Calculations on Mg2MnRuN4 [I-4] with r²SCAN yield a conventional cell volume (16 atoms) of 197.9 Å³.